Ca₂RhSbO₆ (P2₁/c, No. 14) | r²SCAN | B0 174 GPa